PBEsol predicts that Mn₂Zr₂CGe₂ (#139) has a volume of the unit cell (14 atoms) of 197.2 Å³.